Calculations on Rb3CdCr2Cl9 (space group P-3m1, #164) with r2SCAN+U+rVV10 yield a chromium site moment of 3.54 μ_B.
Calculations on NaSr3UO6 (space group R-3c) with r2SCAN+U yield a uranium site moment of 0.89 μ_B.
With r2SCAN, we obtain for Zr3Ni6Si2 (space group Im-3m, #229) a nickel site moment of 0.14 μ_B.
With r2SCAN, we obtain for Cs2NpIr3O12 (space group R-3m, #166) a neptunium site moment of -1.03 μ_B.
With r2SCAN, we obtain for Ba2TiRuO6 (space group Fm-3m, #225) a titanium site moment of -0.09 μ_B, a ruthenium site moment of 1.13 μ_B and an oxygen site moment of 0.10 μ_B.
Calculations on La10Sn3Ge3 (space group P-62m, #189) with r2SCAN yield a germanium site moment of -0.07 μ_B.
With r2SCAN, we obtain for FePtAl (space group Cmcm, #63) an iron site moment of 2.96 μ_B, a platinum site moment of 0.10 μ_B and an aluminum site moment of -0.06 μ_B.
With r2SCAN, we obtain for Ba2RhPt4Sb3 (space group P-4m2) a rhodium site moment of 0.92 μ_B.
With r2SCAN, we obtain for CrFe3Rh6 (space group P2_1/m, #11) a chromium site moment of -2.73 μ_B.
With r2SCAN, we obtain for Ti5Bi4 (space group I4/m) a bismuth site moment of -0.07 μ_B.
With r2SCAN+rVV10, we obtain for UHSeI (space group R3m, #160) a uranium site moment of 1.71 μ_B, a selenium site moment of -0.10 μ_B and an iodine site moment of -0.06 μ_B.
With r2SCAN, we obtain for 6H perovskite NaBa3Os2O9 an osmium site moment of 0.63 μ_B.
Calculations on Mn2Co5GeB2 (space group P4/mbm, #127) with r2SCAN yield a manganese site moment of 3.47 μ_B, a germanium site moment of -0.05 μ_B and a boron site moment of -0.12 μ_B.
With r2SCAN, we obtain for Y4Sc (space group I4/mmm, #139) a scandium site moment of 0.72 μ_B.
Calculations on Rb2Zn3AcF12 (space group R-3m) with r2SCAN yield a zinc site moment of 0.12 μ_B.
Calculations on Cs2LiTi3F12 (space group R-3m, #166) with r2SCAN+U yield a titanium site moment of 0.69 μ_B.
Calculations on FrCuPuS3 (space group Cmcm, #63) with r2SCAN+rVV10 yield a copper site moment of -0.11 μ_B and a plutonium site moment of 4.10 μ_B.
Calculations on CuMg14MnO16 (space group P4/mmm, #123) with r2SCAN+U yield a copper site moment of 0.50 μ_B and a manganese site moment of 3.98 μ_B.
With r2SCAN, we obtain for ScCo2CP (space group Cmcm) a scandium site moment of 0.04 μ_B and a cobalt site moment of 0.20 μ_B.
With r2SCAN+U, we obtain for PtCr2O6 (space group Pnnm, #58) a platinum site moment of -0.09 μ_B and a chromium site moment of 1.96 μ_B.
With r2SCAN, we obtain for FeRh4Zn2In (space group P4/mmm) an iron site moment of 3.46 μ_B and a rhodium site moment of 0.34 μ_B.
Calculations on Lu2CuB4O10 (space group P2_1/c, #14) with r2SCAN+U yield a copper site moment of 0.71 μ_B.
With r2SCAN, we obtain for Sc2FeAl3 (space group R-3m, #166) a scandium site moment of 0.11 μ_B and an iron site moment of 2.63 μ_B.
Calculations on Ra3Gd2MoO9 (space group P-3m1, #164) with r2SCAN yield a gadolinium site moment of 6.80 μ_B.
Calculations on NpH2Cl8 (space group C2/m, #12) with r2SCAN+rVV10 yield a neptunium site moment of 1.37 μ_B.
Calculations on BaAg2MnV2O8 (space group P-3) with r2SCAN+U yield a manganese site moment of 4.18 μ_B and a vanadium site moment of 0.09 μ_B.
With r2SCAN+rVV10, we obtain for EuAg2Te2 (space group P-3m1, #164) a europium site moment of 6.91 μ_B.
Calculations on V6Cr5Rh (space group Immm) with r2SCAN yield a rhodium site moment of 0.21 μ_B.
Calculations on Fe2Co3Ni (space group Cmmm, #65) with r2SCAN yield an iron site moment of 3.00 μ_B and a nickel site moment of 0.80 μ_B.
Calculations on CsCr2Cl6 (space group P-31m, #162) with r2SCAN+U+rVV10 yield a chromium site moment of 3.14 μ_B.
With r2SCAN+U+rVV10, we obtain for CsKVBr6 (space group Cm, #8) a vanadium site moment of 1.11 μ_B.
Calculations on KCu2H3Se2O10 (space group C2/m) with r2SCAN yield a copper site moment of 0.72 μ_B.